Simulation summary

beta-lanthanum disulfide by r2SCAN+D3(BJ)-ATM => volume of the unit cell (Z = 8) 552.3 Å³
KMo3S3 (P63/m) by r²SCAN => cell volume 300.3 Å³, number of formula units Z 2
silver ferrite (AgFeO2) (#63) by PET-OMat-S (machine-learned potential) => conventional cell volume 205.6 Å³, number of atoms in the cell 16
Sn2ZrPbO6 (#99) by GGA-PBEsol => unit cell volume 140.2 Å³, number of atoms in the cell 10
2H-copper gallium oxide by revPBE => unit-cell volume 94.00 Å³, number of atoms in the cell 8
FeCo2Pt (#12) by PET-OMat-S (machine-learned potential) => volume of the conventional unit cell 94.89 Å³, number of atoms in the cell 8
WIr2 (#71) by r²SCAN => unit cell volume (Z = 2) 87.96 Å³
CrO(SO4) (P212121) by r2SCAN+U => cell volume V 329.3 Å³, number of formula units Z 4, volume per atom 11.76 Å³
Ba2PbF6 (Immm) by MS0 => volume of the conventional unit cell (18 atoms) 341.5 Å³
epsilon-indium sulfide by SevenNet-l3i5+D3(BJ) (machine-learned potential) => unit cell volume (hexagonal axes, 30 atoms) 665.7 Å³, volume per atom 22.19 Å³
Cu3MnO4 (#9) by r2SCAN+U => volume of the unit cell (32 atoms) 331.2 Å³, volume per atom 10.35 Å³
C7H9NO2Se (#1) by rVV10 (remark: doubtful: the cell isn't fully relaxed) => unit-cell volume (Z = 2) 393.0 Å³
TiNbSi4 (Amm2) by GGA-PBE => conventional cell volume 176.2 Å³, number of formula units Z 2, volume per atom 14.68 Å³
cubic Y2O3 (Ia-3) by r2SCAN+rVV10 => unit cell volume (80 atoms) 1186 Å³
Sn2GeC2 (R3m) by GGA-PBE => unit cell volume (hexagonal axes) 527.4 Å³, number of atoms in the cell 30
Mg6Se5S (#12) by r²SCAN => unit cell volume 480.2 Å³, number of atoms in the cell 24
TaNbPd10Ag4 (Cmmm) by HSE => unit cell volume 503.1 Å³, number of formula units Z 2, volume per atom 15.72 Å³
HfAuIn (#216) by r²SCAN => unit cell volume 264.9 Å³, number of atoms in the cell 12
Sr2YPd4Sn3 (#115) by r²SCAN => unit cell volume (10 atoms) 240.3 Å³
Ga6N2P3Sb (#6) by MACE-MPA-0 (machine-learned potential) => cell volume V 223.6 Å³, number of atoms in the cell 12
TmCoGe2 (#63) by r²SCAN => cell volume V (16 atoms) 272.5 Å³
RbMg4As3 (#123) by r²SCAN => volume of the conventional unit cell (Z = 1) 209.2 Å³
aluminum diboride (AlB2) (#191) by MS1 => cell volume 26.01 Å³, number of atoms in the cell 3, volume per atom 8.669 Å³
Au5Sn (P-1) by HSE => unit cell volume (6 atoms) 110.7 Å³